* amorphous Nb2O5, O vacancy, mean over sites: HSE06 (remark: this method failed its lab check; a learned potential made the glass; only 1 of 6 sites gave a value) effective U for charge state -1 -0.07 eV
* O-Ta glass (28.6 at.% Ta, balance O), Cu at an interstitial site (Cu$_{\mathrm{i}}$), site average: HSE06 (remark: this method failed its lab check; a learned potential made the glass; only 1 of 6 sites gave a value) effective U for charge state +1 2.41 eV, effective U for charge state 0 -0.42 eV